monoclinic Ag7Ge2Cl11 (C2/m); r²SCAN; unit cell volume (Z = 2): 939.2 Å³
tetragonal YPdZnGe2 (I-4m2); PBEsol; volume of the unit cell (10 atoms): 175.5 Å³